Compound & Space group & System & Functional & Remark & Result \\
\hline
MoSi2N4 on Bi2Se3 & - & - & r2SCAN+rVV10 & - & binding energy between the layers 15.9 meV/Å²; d_interlayer 3.37 Å; potential step due to the interface dipole -0.124 eV \\
GaMg3Sr4 & P4/mmm & - & r2SCAN & metallic, and in good metals electrons carry most of the heat & B/G 1.52; compressional wave velocity 3.85 km s⁻¹; speed of sound (transverse waves) 2.28 km s⁻¹; mean sound speed 2.53 km s⁻¹; ΘD 231 K; minimum lattice thermal conductivity κ_min 0.44 W/m-K \\
P2PdSn4 & P2/m & - & r2SCAN+rVV10 & - & Pd 4d projected DOS at the Fermi level (states/eV per Pd atom) 0.21; Sn 5s projected DOS at the Fermi level (states/eV per Sn atom) 0.090; Sn 5p projected DOS at the Fermi level (states/eV per Sn atom) 0.19; P 3p projected DOS at the Fermi level (states/eV per P atom) 0.13 \\
C4HfNbTi2 & P2/m & - & r2SCAN & - & mean Hf Bader volume 10.6 Å3; mean Ti Bader volume 8.0 Å3; mean Nb Bader volume 10.8 Å3; mean C Bader volume 12.7 Å3 \\
Al5Fe6Ge & P2/m & - & r2SCAN & - & elastic shear modulus 76 GPa \\
Ba3Ca5 & P4mm & - & r2SCAN & - & shortest Ca–Ca distance 3.86 Å; shortest Ba–Ba distance 4.22 Å \\
Au2MgSr & R-3m & - & r2SCAN & - & product of resistivity and electron mean free path along the least favourable axis 24.3 ×10⁻¹⁶ Ω m² \\
CsO2Tl(11-20) surface & R-3m & film thickness 7.1 Å & MVS & - & calculated band-gap energy 2.38 eV \\
Sr4BiAsO & I4mm & holes & r2SCAN + SOC & - & Seebeck coefficient at 600 K and a carrier concentration of 1e+18 cm⁻³ 522 μV/K; Seebeck coefficient at 600 K and a carrier concentration of 1e+19 cm⁻³ 324 μV/K; Seebeck coefficient at 600 K and a carrier concentration of 1e+20 cm⁻³ 138 μV/K; Seebeck coefficient at 600 K and a carrier concentration of 1e+21 cm⁻³ 50 μV/K \\
BaF6Te & Fdd2 & - & r2SCAN & - & vibrational Helmholtz energy A_vib at 50 K 44 meV/atom; vibrational Helmholtz energy A_vib at 100 K 40 meV/atom; vibrational Helmholtz energy A_vib at 200 K 22 meV/atom; vibrational Helmholtz energy A_vib at 298 K -5 meV/atom; vibrational Helmholtz energy A_vib at 600 K -127 meV/atom; vibrational Helmholtz energy A_vib at 1000 K -347 meV/atom \\
TaNb2Au6In3 & Cmmm & - & r2SCAN & - & lattice parameter along the a axis 4.302 Å; cell length b 12.85 Å; c-axis length 8.033 Å; ρ 14.16 g/cm³; average nearest-neighbor distance ⟨dNN⟩ 2.899 Å \\
ordered CuAlTe0.5Se1.5 & C2 & Se antisite on the Te site (SeTe), in the growth regime where the defect forms most readily & r2SCAN with HSE06 band edges & - & E_f(q = 0, EF = E_VBM) -0.05 eV; E_f(q = -1, EF = E_VBM) 2.66 eV; E_f(q = -2, EF = E_VBM) 4.56 eV \\